Computed values

Calculations on the sodium gallium antimonide NaGaSb2 (space group P-421m, tetragonal) with r²SCAN+rVV10 yield a cell volume (8 atoms) of 257.7 Å³. Calculations on pre-perovskite TiPbO3 (space group I4/m, tetragonal) with r²SCAN+rVV10 yield a unit-cell volume (40 atoms) of 576.8 Å³. With r²SCAN+rVV10, we obtain for the scandium indium fluoride ScInF6 (space group R-3, rhombohedral) a cell volume V (hexagonal axes) of 335.3 Å³ and a number of formula units Z of 3. Calculations on the calcium fluoride Ca7F12 (space group P-1, triclinic) with r²SCAN+rVV10 yield a volume of the unit cell of 281.6 Å³, a number of formula units Z of 1 and a volume per atom of 14.82 Å³. With r²SCAN+rVV10, we obtain for the cesium tin chloride CsSnCl3 (space group Pna21, orthorhombic) a cell volume of 671.0 Å³ and a number of atoms in the cell of 20. Calculations on BaHg2CTe (space group P3m1) with PET-MAD-S 1.6 (machine-learned potential) yield a volume of the conventional unit cell of 134.3 Å³ and a number of formula units Z of 1. Calculations on intermetallic Dy2Cu12Ga5 (space group R-3m, rhombohedral) with r2SCAN yield a unit cell volume (hexagonal axes) of 806.6 Å³, a number of formula units Z of 3 and a volume per atom of 14.15 Å³. With PET-MAD-S 1.6 (machine-learned potential), we obtain for the zirconium scandium vanadium telluride Zr2Sc4VTe2 (space group Amm2, orthorhombic) a unit-cell volume of 403.4 Å³ and a number of formula units Z of 2. Calculations on the lithium cobalt aluminum fluoride LiCoAlF6 (space group P42nm, tetragonal) with r²SCAN+U yield a cell volume of 185.0 Å³, a number of formula units Z of 2 and a volume per atom of 10.28 Å³. With PBE, we obtain for GeTiO4 (space group P-421m, tetragonal) a cell volume of 124.2 Å³, a number of formula units Z of 2 and a volume per atom of 10.35 Å³. Calculations on the yttrium copper sulfide YCuS2 (space group P21/c, monoclinic) with r²SCAN+rVV10 yield a cell volume V of 293.4 Å³ and a number of atoms in the cell of 16. Calculations on the palladium silver antimonide Pd6Ag3Sb (space group C2/m, monoclinic) with r2SCAN yield a cell volume of 321.4 Å³ and a number of formula units Z of 2.